DFT results

With r2SCAN meta-GGA, we obtain for B20 nickel monosilicide (P2₁3) an electrons per atom (filled shells, Ni 3d) of 8.9, a band centre from the Fermi level (filled shells, Ni 3d) of -3.40 eV, an electrons per atom (filled shells, Si 3p) of 2.9 and a band centre from the Fermi level (filled shells, Si 3p) of -6.08 eV.